First-principles data

Compound & Space group & Theory & Remark & Result \\
\hline
Ni2AgIO6 & R3 & HSE06 & not the ground state & unit cell volume (hexagonal axes, Z = 3) 348.5 Å³ \\
ZnPdLi2 & F-43m & PBE & - & unit cell volume (Z = 4) 227.8 Å³; volume per atom 14.24 Å³ \\